1. alpha-calcium: r2SCAN+D3(BJ) unit cell volume (4 atoms) 168.6 Å³
2. Mo$_{8}$Ta in I4/mmm: optPBE-vdW unit cell volume 290.7 Å³, number of formula units Z 2